First-principles data

formula; space group; theory; result
La2InGaO6; C2/m; HSE06; "volume of the conventional unit cell 258.2 Å³; number of formula units Z 2"
Al2CO; R-3m; r2SCAN; unit cell volume (hexagonal axes, 24 atoms) 237.0 Å³